Computed values

compound; space group; case; functional; result
RaPo; Fm-3m; -; HSE; calculated bandgap energy 2.21 eV
Ba3HfSn2O9; P-3m1; (01-12) surface, ending in half a plane of O over BaSnO, 2 O and BaHfO, from the bulk band edges; HSE; VBM depth below vacuum 6.72 eV
Hf2Pt2Au; P4/mbm, no. 127; -; r²SCAN; "real dielectric function ε_1(633 nm) 0.39; ε_2 at 633 nm 12"
La5IrIn2; Pbam; -; r²SCAN; "La–Ir nearest-neighbor distance 2.75 Å; La–In nearest-neighbor distance 3.32 Å"